Simulation summary

According to HSE, In4Pd2GaAl (space group #187) (remark: doubtful: it includes the strain energy of another functional's geometry) has a formation enthalpy of -0.28 eV per atom. According to r²SCAN, Hf6C5O (space group C2/m) has a formation enthalpy of -1.42 eV per atom. According to r²SCAN, MgWFe4 (space group #216) has a formation enthalpy of 0.20 eV per atom. At the r²SCAN level, Th3Cu4P4O2 (space group #139) shows a formation enthalpy of -1.63 eV per atom. At the LDA level, Cd5Zn2Se2Te5 (space group R3m) (remark: doubtful: it includes the strain energy of another functional's geometry) shows a formation enthalpy of -0.31 eV per atom. According to r²SCAN, Ba2PaBi3 (space group #12) has a formation enthalpy of -0.89 eV per atom. According to r²SCAN, antifluorite Ca2Sn has a formation enthalpy of -0.76 eV per atom. According to r²SCAN, MgNiRhAl (space group #216) has a formation enthalpy of -0.65 eV per atom.